DFT results

1. Zn3Mn6O16 (P2_1, no. 4): r²SCAN+U shifted to the HSE06 gap refractive index n for 589 nm light polarised almost normal to the a–b plane 1.29, index of refraction along b at a wavelength of 589 nm 1.32, 589 nm refractive index along an indicatrix axis inclined at 4° to a 1.75
2. R-3m Bi(01-15) on I4/mmm Ba2ZrS4(101): r²SCAN+rVV10 with HSE06 band edges (remark: this method failed a lab check: a barrier's change between two metals on one substrate) n-SBH -0.159 eV, p-SBH 1.52 eV
3. Mg3HgTe4 (P-43m, no. 215): r²SCAN+rVV10 elastic constant C11 49.7 GPa, elastic constant C12 34.4 GPa, elastic constant C44 18.6 GPa
4. wolframite-type gallium tantalate(010) (P2/c, no. 13), outermost layer 2 O, subsurface Ga, from the bulk band edges: DFT (r2SCAN) surface electron affinity 3.65 eV